First-principles data

Q: What does r²SCAN + spin-orbit coupling give for positive charge carriers (holes) in Y2LaN3 (space group C2/m) (remark: The undoped crystal's own electrons and holes change the coefficient by 10 μV/K or more up to 10¹⁸ per cm³ at 600 K and up to 10¹⁹ at 900 K, and the second set's often at heavier doping and lower temperature too. Those values, of which some even have their sign reversed, hang on the gap, and on giving electrons and holes the same relaxation time. r2SCAN usually makes a gap too narrow. HSE06 gives these bands a gap of 1.04 eV)?
A: The peak thermoelectric power factor per relaxation time at 300 K for a thermopower magnitude of 100 μV/K or more is 34 ×10¹⁰ W/(m K² s).

Q: What does r2SCAN give for AuAgLaSi2 (space group I-4m2)?
A: The R(450 nm) is 50 %, the R(550 nm) is 48 %, the R(633 nm) is 45 % and the R(650 nm) is 45 %.

Task: estimate the r²SCAN+rVV10 result for a WTe2/MoxW1−xSe2 (x = 0.75) heterobilayer.
Answer: adhesion energy 17.33 meV Å⁻², interlayer spacing 3.726 Å and interfacial dipole -0.052 eV

Task: estimate the r2SCAN result for Ru4CaP3 (space group P4/mmm).
Answer: bulk modulus B_0 105 GPa

Q: What does HSE06 give for BeZnSe2 (space group Cm)?
A: The computed electronic band gap is 3.5 eV.

Q: What does r2SCAN give for FeGe4P4 (space group P1) (remark: signs depend on the cell's orientation)?
A: The electronic part of the linear electro-optic coefficient r22 is 1.94 pm/V, the electronic part of the linear electro-optic coefficient r11 is 1.11 pm/V, the electronic part of the linear electro-optic coefficient r33 is 0.82 pm/V, the electronic part of the linear electro-optic coefficient r12 is 0.62 pm/V, the electronic part of the linear electro-optic coefficient r32 is 0.48 pm/V and the electronic part of the linear electro-optic coefficient r61 is 0.61 pm/V.

Q: What does r2SCAN give for HfY2CaN4 (space group P2/m)?
A: The DOS(E_F) (with SOC) is 0.008 per eV per atom and the E_coh with spin-orbit coupling is 6.22 eV per atom.

Task: estimate the PET-MAD-S 1.6 (machine-learned potential) result for Ga4Ca3Sr3As8 (space group C2).
Answer: Hill-averaged shear modulus G_H 27.07 GPa, VRH Young's modulus 68.27 GPa, ω_max(Γ) of the simulation cell 253.1 cm^-1, E_mix (ref. Ca3Ga2As4 and Sr3Ga2As4, both C2/c) 6.345 meV/atom, Poisson's ratio (Hill) 0.261 and longitudinal sound velocity v_l (polycrystalline) 4.298 km s⁻¹

Q: What does r2SCAN give for CaSr3Ge8 (space group R32)?
A: The average volume per atom is 25 A^3/atom.

Q: What does r²SCAN+rVV10 give for InSHSe (space group Cmc21)?
A: The mean Bader atomic volume of indium is 17.3 Å3, the mean Bader atomic volume of hydrogen is 5.8 Å3, the mean Bader atomic volume of selenium is 33.0 Å3 and the mean Bader atomic volume of sulfur is 28.1 Å3.

Task: estimate the r2SCAN result for Mg2Ba2As2O (space group I4/mmm).
Answer: lowest optical phonon frequency at Γ (imaginary shown as negative) 69.36 cm^-1

Task: estimate the HSE06 result for Os3MnLa5O16(010) surface (space group P-1) (O termination above O, O, La, LaOs, La, O, O, 2 O, O, 2 O and Os, from the bulk band edges).
Answer: surface ionization energy 4.6 eV